Calculated properties

With r²SCAN, we obtain for the tin platinum sulfide SnPtS4 (P2/m) a lowest optical phonon at the zone centre (negative if imaginary) of 64.91 cm⁻¹, a mean linear thermal expansion coefficient at 300 K of 9.496 10⁻⁶/K, a mean Grüneisen parameter at 300 K of 1.407, a heat capacity at constant pressure at 300 K of 137.52 J/(mol K) and an entropy at 298.15 K of 178.68 J/(mol K).
With r2SCAN+U, we obtain for the holmium manganese oxide HoMnO3 (Pnma) a vibrational entropy (50 K) of 6.5 J/(mol K), a vibrational entropy (100 K) of 24.0 J/(mol K), a vibrational entropy (200 K) of 64.5 J/(mol K), a vibrational entropy (298 K) of 99.5 J/(mol K), a vibrational entropy (600 K) of 175.5 J/(mol K) and a vibrational entropy (1000 K) of 237.0 J/(mol K).
With PBEsol+DMFT, we obtain for a (001)-oriented film of manganese silicide MnSi2 (roughly 15 Å in thickness, outermost Si sites occupied by Au) an electronic heat capacity coefficient γ of 23.811 mJ/(mol K²).
Calculations on La3Ta2N6 (I4/mmm) with r²SCAN yield a specific heat at 300 K of 0.265 J/(g K) and an electrons part of heat capacity of 1 J/(mol K).